Simulation summary

Calculations on SrPtGe2 (Cmcm) with r²SCAN yield a ΔEf of -0.79 eV atom⁻¹.

With r²SCAN, we obtain for F5Pu2 (C2/c) a ΔEf of -3.96 eV atom⁻¹.

Calculations on Ga2Al2P3Sb (P3m1) with PBEsol+D3 (remark: doubtful: it includes the strain energy of another functional's geometry) yield a ΔEf of -0.34 eV atom⁻¹.

Calculations on Pr3Ga3Ge2O10S3 (P-62c) with HSE06+D3 yield a ΔEf of -2.30 eV atom⁻¹.

As measured, F3Ti (R-3c) has a formation enthalpy of -335.2 kcal/mol (298 K). Calculations on rhombohedral F3Ti (R-3c) with LAK yield a ΔEf of -3.78 eV atom⁻¹.

Calculations on CdMg5S6 (C2/m) with r²SCAN yield a ΔEf of -1.51 eV atom⁻¹.

Calculations on Ba2SrCa7Cd2 (I4mm) with r²SCAN+SOC yield a ΔEf of -0.10 eV atom⁻¹.

Calculations on AgKNaPS4 (I-4) with r²SCAN yield a ΔEf of -0.85 eV atom⁻¹.

With r²SCAN, we obtain for Au4CaMgY2 (R-3m) a ΔEf of -0.83 eV atom⁻¹.

With r²SCAN, we obtain for KLi2O7Pu2 (C2/m) a ΔEf of -2.59 eV atom⁻¹.

With r²SCAN+rVV10, we obtain for Br8Ga2Mg (C2/c) a ΔEf of -1.14 eV atom⁻¹.

Calculations on Co8LaNiSi4 (I4/mcm) with r²SCAN yield a ΔEf of -0.41 eV atom⁻¹.

Calculations on Bi2Cl2MgMnS4 (C2/m) with r²SCAN yield a ΔEf of -1.08 eV atom⁻¹.

With r²SCAN, we obtain for Ge4Y2Zn3 (Cmce) a ΔEf of -0.43 eV atom⁻¹.

With PBEsol, we obtain for LaCu3Al2 (P6/mmm) a ΔEf of -0.31 eV atom⁻¹.

Calculations on hexagonal H3HoO3 with r²SCAN yield a ΔEf of -2.13 eV atom⁻¹.

With r²SCAN+rVV10, we obtain for Cs2HgSiTe4 (C2) a ΔEf of -0.67 eV atom⁻¹.

Calculations on Br3CaK (Pnma) with r²SCAN+rVV10 yield a ΔEf of -2.20 eV atom⁻¹.

With r²SCAN, we obtain for GaHO14P4Ra2 (P-1) a ΔEf of -2.58 eV atom⁻¹.

Calculations on HfN5SrY3 (C2/m) with r²SCAN yield a ΔEf of -1.79 eV atom⁻¹.

Calculations on CCrNiSi2Y2 (Cm) with r²SCAN yield a ΔEf of -0.65 eV atom⁻¹.

With r²SCAN, we obtain for Fe3RhAs4 (Pm) a ΔEf of -0.19 eV atom⁻¹.

With r²SCAN, we obtain for Cu7In (Fm-3m) a ΔEf of 0.04 eV atom⁻¹.

With r²SCAN, we obtain for CaLaRu2Sn2 (P4mm) a ΔEf of -0.53 eV atom⁻¹.

With r²SCAN, we obtain for Sr3Ca5 (Cmmm) a ΔEf of 0.02 eV atom⁻¹.

Calculations on As2LaTi (R-3m) with r²SCAN yield a ΔEf of -1.32 eV atom⁻¹.

Calculations on IrPd2Ga8 (C2/m) with r²SCAN yield a ΔEf of -0.34 eV atom⁻¹.

With MS-B86bl, we obtain for Nb3Ta3Zn2 (R32) (1 + 1 superlattice) (remark: doubtful: it includes the strain energy of another functional's geometry) a ΔEf of 0.04 eV atom⁻¹.

Calculations on LaPt4NiGa2 (R-3m) with r²SCAN yield a ΔEf of -0.75 eV atom⁻¹.

With LDA, we obtain for NiO3Si (R3c) (remark: doubtful: it includes the strain energy of another functional's geometry) a ΔEf of -2.10 eV atom⁻¹.

With HSEsol, we obtain for ZnNi(CN)4 (P42/mcm) a ΔEf of 0.18 eV atom⁻¹.

Calculations on Tl3YBi2Se6 (C2/m) with r²SCAN+rVV10 yield a ΔEf of -0.87 eV atom⁻¹.